- trigonal Ba<sub>2</sub>CaSe<sub>3</sub> (P-3m1, No. 164): DFT-r2SCAN density 4.630 g/cm^3, average distance from each atom to its closest neighbor 3.175 angstrom, a-axis lattice constant 4.527 angstrom, c-axis lattice parameter 11.15 angstrom, average Se-site bond length (6 nearest neighbors) 3.210 angstrom
- orthorhombic aluminium(I) oxide (Fmmm, No. 69): HSE06+D3 density 2.31 g/cm^3, energy relative to the most stable decomposition products 737 meV/atom